compound; symmetry; case; functional; remark; result
Na5Nd4Si4O16F; I-4; S on F's site; r2SCAN with HSE06 band edges; "further charges may be stable; 4f levels left out"; "transition level (1+/3+) above E_v 1.48 eV; transition level (1+/3+) below E_c 4.85 eV; transition level (1-/1+) above E_v 2.35 eV; transition level (1-/1+) below E_c 3.98 eV"
C4H12Br2CuN20; P4nc; -; SevenNet-l3i5+D3(BJ) (machine-learned potential); -; E_f -0.1 eV/atom
wurtsalt ZrZnN2; -; pressure: 5 GPa; r²SCAN; -; calculated smallest direct gap 3.095 eV
BiSrCaAsO6; R3; -; r²SCAN; -; E_f -2.1 eV/atom
amorphous Se0.65Ge0.21Sn0.09Te0.05; -; -; r2SCAN+rVV10; a learned potential made the glass; "mass per unit volume 4.519 g/cc; modulus of elasticity in tension 17.737 GPa; average coordination number 2.603; average bond distance 2.448 Å; energy of formation -0.197 eV/atom"
Li3SbS4; I4/mmm; at 1.5 GPa; r²SCAN; -; ΔV/V_0 -2.924 %
GaMgF5; C222_1; -; r²SCAN; signs depend on the cell's orientation; "r52 (ionic) 0.54 pm/V; r63 (ionic) 0.27 pm/V; r41 (ionic) -0.18 pm/V"
Nd2AlO3N; I4mm; -; r²SCAN; without LO-TO splitting; highest Γ-point phonon frequency 712 1/cm